First-principles data

| formula | symmetry | system | method | result |
|---|---|---|---|---|
| ordered Ga0.25Al0.75Sb | P-43m | (110) face, top layer Al2Sb2, then GaAlSb2, from the bulk band edges | r²SCAN+rVV10 | surface ionization potential 4.97 eV |
| Sr3BCNCl2 | Pnma | - | r2SCAN meta-GGA | ΔE(VB1–VB2) 0.00 eV |
| SrCo2GeN | Cmcm | - | r2SCAN meta-GGA | 44 component of the elastic stiffness tensor in Voigt notation 59.4 GPa; 55 component of the elastic stiffness tensor in Voigt notation 91.2 GPa; 66 component of the elastic stiffness tensor in Voigt notation 71.6 GPa |
| La4AuGaN | Cmcm | - | r2SCAN meta-GGA | bare Drude plasma energy 1.94 eV; minimum unscreened ħω_p over polarizations 0.95 eV; energy of the lowest-lying plasmon 11.14 eV; −ε′/ε″ (633 nm) 0.03; opaque-surface solar absorptance α_sol 48 %; visible transmittance T_vis at a film thickness of 10 nm 31 % |
| ZnSeO3 | Pbca | at 600 K | r2SCAN meta-GGA | κ_ph 1.4 W/(m K); k_L (no isotope scattering) 1.5 W/(m K); lattice contribution to the thermal conductivity with 100 nm grains 1.3 W/(m K); lattice thermal diffusivity 0.51 mm²/s; isochoric heat capacity per unit volume 2.83 MJ/(m³ K); heat-capacity-weighted relative anharmonic linewidth (% of phonon frequency) 7.0 |
| MgNiAl4 | Pmma | - | r2SCAN meta-GGA | average energy of a set of vacancies 0.88 eV |
| W3Pb | Pm-3n | - | DFT (PBEsol) | reflectance at 589 nm 56.42 %; index of refraction n for 589 nm light 4.591; index of refraction n for 193 nm light 2.106; absorption index k at 193 nm 2.403 |
| artroeite (PbAl(OH)2F3) | - | - | r²SCAN+rVV10 | 2p-projected electron count per O site in the occupied bands 5.1; occupied O 2p band center relative to the valence band maximum -3.12 eV; 1s-projected electron count per H site in the occupied bands 0.3; occupied H 1s band center relative to the valence band maximum -6.16 eV; 2p-projected electron count per F site in the occupied bands 5.7; occupied F 2p band center relative to the valence band maximum -3.28 eV |
| RbIn2TaCl8 | P2/m | - | r²SCAN+rVV10 | m_h* along [101] 0.46 mₑ; effective mass of holes in the b direction 0.75 mₑ; hole effective mass along a direction 13° from [10−1] 14 mₑ |
| ordered Ni3Sn0.5Ge0.5 | P4/mmm | - | r2SCAN meta-GGA | ⟨ε_2^inter⟩ (800–2500 nm) 66 |
| tetragonal strontium molybdate | - | (101) face, top layer Sr, then O, from the bulk band edges | HSE06 hybrid DFT | surface electron affinity χ 1.55 eV |
| wilhelmkleinite (ZnFe2(AsO4)2(OH)2) | - | - | r²SCAN+U and HSE06 | maximum polar-mode LO frequency ω_LO 3513 cm⁻¹ |